Simulation summary

1. rhombohedral MoS2(0001) grown on rhombohedral MgCN2(01-12): r2SCAN+rVV10 work of separation 0.329 J m-2, minimum atom–atom distance between film and substrate 3.05 Å, interface dipole potential 0.145 eV